formula  symmetry  theory  result
GeIBr  Pmmn, no. 59  rev-vdW-DF2  unit cell volume 197.3 Å³; number of formula units Z 2; volume per atom 32.89 Å³
Ti3W2C3N2  I4/mmm, no. 139  r2SCAN  unit cell volume 199.4 Å³; number of formula units Z 2
La3Cu3MnO7  R3m, no. 160  r2SCAN+U  unit-cell volume (hexagonal axes) 728.3 Å³; number of formula units Z 3
Mn5Rh7Sb2  R-3m  r2SCAN+rVV10  cell volume V (hexagonal axes, 42 atoms) 615.7 Å³; volume per atom 14.66 Å³
AlGe  P-1, no. 2  r2SCAN  conventional cell volume 1574 Å³; number of atoms in the cell 80; volume per atom 19.67 Å³
BeGeBi2  R3m, no. 160  PBE  volume of the conventional unit cell (hexagonal axes) 348.1 Å³; number of formula units Z 3; volume per atom 29.01 Å³
TiRh2In  Fm-3m  HSE06  conventional cell volume (Z = 4) 245.9 Å³
bcc Ta  -  PBE  unit cell volume (2 atoms) 36.54 Å³
Mo2RhCu  Pmmm, no. 47  PBEsol  conventional cell volume (4 atoms) 55.36 Å³
CuPt-ordered InGaSb2  R3m  LDA  volume of the unit cell (hexagonal axes, 12 atoms) 369.3 Å³; volume per atom 30.77 Å³
HfNi12Zn3  Im-3m, no. 229  r2SCAN  volume of the unit cell 365.4 Å³; number of formula units Z 2
Mg2ScTaO6  R3, no. 146  r2SCAN  cell volume V (hexagonal axes) 330.6 Å³; number of formula units Z 3